Simulation summary

* Ta4MoFe (Cmmm): r²SCAN total spin moment 0.00 μB per formula unit
* Cd4Te6O13Cl6 (P-1): r²SCAN+D4 total spin moment 0.00 μB per formula unit